First-principles data

formula; space group; case; method; remark; formation energy with the Fermi level at midgap [eV]
2H-WSe₂; P6₃/mmc, hexagonal; point defect P_W, under the most favorable growth conditions for the defect; r2SCAN+rVV10 with HSE06 band edges; further charges may be stable; 2.38
SiS2; P21/c; O on S's site, site 4e at 0.25 0.14 0.49, in the growth that favours it most; r2SCAN+rVV10 with HSE06 band edges; -; 0.47
Bi₁₂SnO₂₀; I23, cubic; point defect Oᵢ, under the most favorable growth conditions for the defect; r2SCAN with HSE06 band edges; further charges may be stable; 1.73
spinel Y₂ZnSe₄; -; point defect Al_Zn, under the most favorable growth conditions for the defect; r2SCAN+rVV10 with HSE06 band edges; Its formation energy is below zero at every Fermi level, so either the crystal takes up this defect in bulk, or a competing phase that would limit it isn't listed; -0.92